DFT results

| crystal | space group | case | theory | remark | result |
|---|---|---|---|---|---|
| Sr2Nb2O7 (strontium niobium oxide) | C2/m, No. 12 | mobile electrons | HSE06 with spin–orbit coupling | - | Seebeck coefficient at 300 K (doping 1e+18 per cm³) -735 μV/K; Seebeck coefficient at 300 K (doping 1e+19 per cm³) -537 μV/K; Seebeck coefficient at 300 K (doping 1e+20 per cm³) -338 μV/K; Seebeck coefficient at 300 K (doping 1e+21 per cm³) -135 μV/K |
| MgSn2O3 | Pnma | electrons | r2SCAN with spin–orbit coupling | - | Seebeck coefficient at 300 K (doping 1e+18 per cm³) -441 μV/K; Seebeck coefficient at 300 K (doping 1e+19 per cm³) -248 μV/K; Seebeck coefficient at 300 K (doping 1e+20 per cm³) -91 μV/K; Seebeck coefficient at 300 K (doping 1e+21 per cm³) -45 μV/K |
| HfPtSi (hafnium platinum silicide) | Pnma, No. 62 | mobile electrons | r2SCAN with spin–orbit coupling | The undoped crystal's own electrons and holes change the coefficient by 10 μV/K or more up to 10²⁰ per cm³ at 300 K, up to 10²⁰ at 600 K and up to 10²¹ at 900 K, and the second set's often at heavier doping and lower temperature too. Those values hang on the overlap, and on giving electrons and holes the same relaxation time. HSE06 gives these bands no gap | Seebeck coefficient at 300 K (doping 1e+18 per cm³) -6 μV/K; Seebeck coefficient at 300 K (doping 1e+19 per cm³) -8 μV/K; Seebeck coefficient at 300 K (doping 1e+20 per cm³) -25 μV/K; Seebeck coefficient at 300 K (doping 1e+21 per cm³) -25 μV/K |
| Cu1 S2 Sc1 Se1 Sr1 | Cmcm, No. 63 | mobile electrons | HSE06 with spin–orbit coupling | - | Seebeck coefficient at 300 K (doping 1e+18 per cm³) -468 μV/K; Seebeck coefficient at 300 K (doping 1e+19 per cm³) -273 μV/K; Seebeck coefficient at 300 K (doping 1e+20 per cm³) -107 μV/K; Seebeck coefficient at 300 K (doping 1e+21 per cm³) -32 μV/K |
| H6 K2 Li1 N3 | P42/m, No. 84 | mobile electrons | HSE06 with spin–orbit coupling | - | Seebeck coefficient at 300 K (doping 1e+18 per cm³) -410 μV/K; Seebeck coefficient at 300 K (doping 1e+19 per cm³) -219 μV/K; Seebeck coefficient at 300 K (doping 1e+20 per cm³) -72 μV/K |
| CaSeF6 | R-3 | holes | r2SCAN with spin–orbit coupling | - | Seebeck coefficient at 300 K (doping 1e+18 per cm³) 715 μV/K; Seebeck coefficient at 300 K (doping 1e+19 per cm³) 517 μV/K; Seebeck coefficient at 300 K (doping 1e+20 per cm³) 326 μV/K; Seebeck coefficient at 300 K (doping 1e+21 per cm³) 158 μV/K |
| P1 Ru1 Sb1 | Pmn21, No. 31 | holes in the valence band | r2SCAN with spin–orbit coupling | The undoped crystal's own electrons and holes change the coefficient by 10 μV/K or more up to 10¹⁸ per cm³ at 300 K, up to 10²⁰ at 600 K and up to 10²⁰ at 900 K, and the second set's often at heavier doping and lower temperature too. Those values hang on the gap, and on giving electrons and holes the same relaxation time. r2SCAN usually makes a gap too narrow. HSE06 gives these bands a gap of 0.61 eV | Seebeck coefficient at 300 K (doping 1e+18 per cm³) 369 μV/K; Seebeck coefficient at 300 K (doping 1e+19 per cm³) 329 μV/K; Seebeck coefficient at 300 K (doping 1e+20 per cm³) 155 μV/K; Seebeck coefficient at 300 K (doping 1e+21 per cm³) 62 μV/K |
| orthorhombic KCN | Pmmn, No. 59 | holes in the valence band | r2SCAN with spin–orbit coupling | - | Seebeck coefficient at 300 K (doping 1e+18 per cm³) 668 μV/K; Seebeck coefficient at 300 K (doping 1e+19 per cm³) 470 μV/K; Seebeck coefficient at 300 K (doping 1e+20 per cm³) 275 μV/K; Seebeck coefficient at 300 K (doping 1e+21 per cm³) 112 μV/K |
| sillenite-type Bi12TiO20 | - | mobile electrons | r2SCAN with spin–orbit coupling | - | Seebeck coefficient at 300 K (doping 1e+18 per cm³) -542 μV/K; Seebeck coefficient at 300 K (doping 1e+19 per cm³) -345 μV/K; Seebeck coefficient at 300 K (doping 1e+20 per cm³) -162 μV/K; Seebeck coefficient at 300 K (doping 1e+21 per cm³) -44 μV/K |
| BaZnAsF | P4/nmm | holes | r2SCAN with spin–orbit coupling | The undoped crystal's own electrons and holes change the coefficient by 10 μV/K or more up to 10¹⁸ per cm³ at 600 K and up to 10¹⁹ at 900 K, and the second set's often at heavier doping and lower temperature too. Those values, of which some even have their sign reversed, hang on the gap, and on giving electrons and holes the same relaxation time. r2SCAN usually makes a gap too narrow. HSE06 gives these bands a gap of 0.91 eV | Seebeck coefficient at 300 K (doping 1e+18 per cm³) 496 μV/K; Seebeck coefficient at 300 K (doping 1e+19 per cm³) 300 μV/K; Seebeck coefficient at 300 K (doping 1e+20 per cm³) 128 μV/K; Seebeck coefficient at 300 K (doping 1e+21 per cm³) 46 μV/K |
| RbCO2N5 | Cc | holes | r2SCAN with spin–orbit coupling | The holes are so heavy that they may hop rather than move in bands, which the calculation assumes | Seebeck coefficient at 300 K (doping 1e+18 per cm³) 826 μV/K; Seebeck coefficient at 300 K (doping 1e+19 per cm³) 628 μV/K; Seebeck coefficient at 300 K (doping 1e+20 per cm³) 429 μV/K; Seebeck coefficient at 300 K (doping 1e+21 per cm³) 229 μV/K |
| Hf3 O8 Si1 | P-43m, No. 215 | holes in the valence band | HSE06 with spin–orbit coupling | The holes are so heavy that they may hop rather than move in bands, which the calculation assumes | Seebeck coefficient at 300 K (doping 1e+18 per cm³) 854 μV/K; Seebeck coefficient at 300 K (doping 1e+19 per cm³) 655 μV/K; Seebeck coefficient at 300 K (doping 1e+20 per cm³) 457 μV/K; Seebeck coefficient at 300 K (doping 1e+21 per cm³) 260 μV/K |